DFT results

Within r2SCAN+rVV10 shifted to the HSE06 gap, monoclinic InSe is found to have a calculated absorption onset relative to the band gap of 0.31 eV, a direct absorption onset at α = 10 μm⁻¹ of 2.05 eV, a coefficient of direct absorption for 589 nm light of 11 per μm and a limiting efficiency of a 0.5-micrometre-thick solar cell based on the direct absorption spectrum of 20.3 %.